Simulation summary

compound, space group, system, theory, volume [Å³/atom]
CuPt-ordered AsIn2Sb, -, -, DFT-PBEsol, 31.4
FePS4, P-42m, -, r²SCAN+rVV10, 21.8
NbO4V, Cmmm, -, DFT-r2SCAN, 11.0
Br2Mg3S4Si, P-1, -, DFT-r2SCAN, 21.8
B2NP, P-4m2, +3% uniaxial strain along [001], optB88-vdW, 9.1
NaPt3Sb3Zr2, Imm2, -, r²SCAN+rVV10, 21.6
LuBiO3, Pnma, -, DFT-r2SCAN, 14.4
Ru3Ta2Ti, P-3m1, -, DFT-PBEsol, 15.1
Ba2CuH4In, Amm2, -, DFT-r2SCAN, 19.0
Cu2MgO4Ti, Pnnm, no spin, DFT-r2SCAN, 11.3
La2PbYb, P4/mmm, -, DFT-r2SCAN, 32.0
H2LiPd3, Pmm2, -, DFT-r2SCAN, 10.5